Calculated properties

crystal  symmetry  method  electron effective mass [mₑ]
C9H12N2O5  P21, monoclinic  r2SCAN+rVV10  18.00